Computed values

According to r²SCAN+rVV10, Bi1 Cl1 F8 (P-1, triclinic) has a fluorine 2p occupation number per atom of 5.4 and a DOS-weighted average of E − E_VBM over occupied F 2p states of -2.23 eV.
At the DFT (r2SCAN) level, Mo1 V6 (R-3, rhombohedral) shows a V/N of 13.6 Å³ per atom.
At the DFT (r2SCAN) level, Hf3Zr3FeSn2 (P-62m) shows a net spin moment of 0.11 μB/atom.
According to r²SCAN+D3(BJ), C9H14Br6N2O4 (P2_1, monoclinic) (lattice parameters set to C9H14Cl6N2O4 values) (remark: doubtful) has a directional harmonic mean hole mass ⟨1/mh*⟩⁻¹ of 6.377 m_0.
According to r²SCAN with HSE06 band edges, P substituting for Si (P_Si) in wurtzite SiC (under the most favorable growth conditions for the defect) (remark: further charges may be stable) has a ΔEf(q = +1) with the Fermi energy at the VBM of -1.27 eV and a ΔEf(q = 0) with the Fermi energy at the VBM of 1.85 eV.
According to r²SCAN+rVV10 with HSE06 band edges, a Mg vacancy (V_Mg) in As1 K2 Mg2 P1 (P4mm, tetragonal) has a (−2/−1) thermodynamic transition level above the valence band edge of 0.98 eV and a (−2/−1) thermodynamic transition level below the conduction band edge of 1.29 eV.
According to r²SCAN+rVV10 and r²SCAN, Cl2 Hg3 Se2 (I2_13, cubic) (remark: signs depend on the cell's orientation) has an e14 coefficient of -0.22 C m⁻².
At the DFT (r2SCAN) level, Cr5 Ni1 S8 (P2/m, monoclinic) shows a calculated Eg of 0.00 eV.
At the DFT (r2SCAN) level, Co1 Rh2 Ti3 (P4/mmm, tetragonal) shows a Fermi-level DOS projected onto Ti 3d orbitals (per eV per Ti atom) of 1.10, a Fermi-level DOS projected onto Co 3d orbitals (per eV per Co atom) of 0.26 and a Fermi-level DOS projected onto Rh 4d orbitals (per eV per Rh atom) of 0.67.
At the r²SCAN+rVV10 level, Ba1 Mn1 Te3 Zn1 (Cmcm, orthorhombic) shows a Ba-projected mean phonon frequency of 75 1/cm, a Zn-projected mean phonon frequency of 134 1/cm, a Mn-projected mean phonon frequency of 105 1/cm and a Te-projected mean phonon frequency of 93 1/cm.
According to DFT (r2SCAN), Fe1 Ni1 Pt1 Ta1 (Pmmm, orthorhombic) has a nearest-neighbour bond length d(Ni–Pt) of 2.64 Å and a nearest-neighbour bond length d(Ta–Fe) of 2.64 Å.
According to PET-MAD-S 1.6 (machine-learned potential), Cd1 Hg1 Se2 (Cm, monoclinic) has an E_form of -0.51 eV atom⁻¹.
According to rev-vdW-DF2, BAl2N3 (Cc) has a calculated Eg of 2.99 eV.
According to DFT (LDA), Ga2 Mn2 S5 (P-3m1, trigonal) (ISPIN = 1) has a density of states N(E) averaged over approximately EF ± 0.4 eV of 0.610 states/eV per atom.
According to DFT (r2SCAN), Nb1 V14 W1 (Cmmm, orthorhombic) has an average Bader charge of Nb of -0.14 e, an average Bader charge of V of 0.11 e and an average Bader charge of W of -1.44 e.
At the DFT (r2SCAN) level, Cu1 Ni1 Pt2 (P4/mmm, tetragonal) shows a ρλ along the worst axis of 8.44 ×10⁻¹⁶ Ω m² and a current spin polarization of 23 %.
According to DFT (r2SCAN), Ge1 P2 S3 Sc6 (C2/m, monoclinic) has a real part of the relative permittivity at 633 nm of 5.3 and an absorptive part ε2 of the complex permittivity for 633 nm light of 9.8.
At the r²SCAN with spin–orbit coupling level, As4 Cd1 Mg1 Si2 (I-4, tetragonal) shows a Seebeck coefficient Sa of the undoped material at 900 K of -407 μV/K and a Seebeck coefficient along c at zero doping and T = 900 K of -266 μV/K.
According to PET-MAD-S 1.6 (machine-learned potential), Hf1 Ru1 Ti4 (P4/mmm, tetragonal) has a lowest optical phonon frequency at Γ (imaginary shown as negative) of 81.39 1/cm.
At the r²SCAN with HSE06 band edges level, IrSi deposited on Si(110), with segregated Al (remark: this method failed its lab check) shows a ΦBn of 0.57 eV and a ΦBp of 0.55 eV.
At the DFT (r2SCAN) level, S2 Sc4 Se3 (C2/m, monoclinic) shows a spectral position of the reflectivity minimum of 700 nm and a reflectivity at the dip wavelength of 8 %.
At the r²SCAN+rVV10 level, C14H12Cl2Te2 (C2/c, monoclinic) shows an energy above the convex hull of 191 meV atom⁻¹, an E_coh per atom of 4.79 eV atom⁻¹, a crystal density of 2.31 g/cm^3 and a SOC-corrected formation energy of -0.006 eV atom⁻¹.
According to DFT (r2SCAN), the (001) surface of WMo3 (C2/m) (ending in Mo over Mo, Mo, W, Mo, W, Mo, Mo, Mo, Mo and W) has a direction-averaged surface stress (tensile positive) of 3.2 N/m.
According to DFT (r2SCAN), Ca2 Na3 O6 Ru1 (C2/m, monoclinic) has an absolute value of eQV_zz/h at the ruthenium nucleus of 20.5 MHz and a highest nuclear quadrupole resonance frequency of ruthenium of 6.07 MHz.
According to hybrid DFT (HSE06), Ba1 O6 Sb1 Ta1 (P-31c, trigonal) has an optical dielectric constant of 3.37, a refractive index of 1.83, a linear birefringence of 0.197, a reflectance in the transparent region below the gap of 0.087 and an electronic polarizability of 15.0 Å³ per formula unit.
According to r²SCAN+rVV10 with HSE06 band edges, Sb substituting for Sn (Sb_Sn) in As6 Ca5 Sn2 (Pbam, orthorhombic) (under the most favorable growth conditions for the defect) has a ΔEf(q = +1) with the Fermi energy at the VBM of 0.36 eV, a ΔEf(q = 0) with the Fermi energy at the VBM of 0.86 eV and a ΔEf(q = -1) with the Fermi energy at the VBM of 1.59 eV.
According to HSEsol, a (100) slab of Ga1 Mg1 Pd1 (Pnma, orthorhombic) (film 8.7 angstroms in thickness) has a calculated Eg of 0.00 eV.
According to r²SCAN+rVV10, Na1 Se2 (I-42d, tetragonal) has an electron effective mass of 1.90 m_0.
At the r²SCANh level, Cl1 I5 Zn2 (C2/c, monoclinic) shows a static dielectric constant of 7.0.
According to DFT (r2SCAN), a (11-23) slab of N1 O1 Ti3 (R3c, rhombohedral) has a specific surface energy of 1.96 J m-2.
According to DFT (r2SCAN), PdAuS2 (R-3m) (remark: metallic, and in good metals electrons carry most of the heat) has a Pugh ratio (K/G) of 6.82, a longitudinal speed of sound of 3.68 km/s, a transverse acoustic velocity of 1.29 km/s, a Debye velocity of 1.46 km/s, a ΘD of 160 K and a minimum lattice contribution to the thermal conductivity of 0.47 W/mK.
At the DD-RSH-CAM level, H in an interstitial position (H_i) in Ba1 O7 P2 Zn1 (P-1, triclinic) shows a (−1/+1) thermodynamic transition level above the valence band edge of 6.23 eV and a (−1/+1) thermodynamic transition level below the conduction band edge of 2.74 eV.